First-principles data

PdNi3SiGe3 (Pm), uniaxial [100] strain of +1.2%
functional: LDA
first-shell Ni bond distance (max.): 2.834 angstrom
average transverse strain: -0.420 %